Computed values

| formula | symmetry | method | OER overpotential [V] | free energy change from *OH to *O [eV] | OH adsorption free energy [eV] | absolute deviation of ΔG_O − ΔG_OH from 1.6 eV [eV] |
|---|---|---|---|---|---|---|
| rhodium orthovanadate (RhVO4) | P2_1, #4 | r2SCAN+U | 0.31 | 1.54 | 0.60 | 0.06 |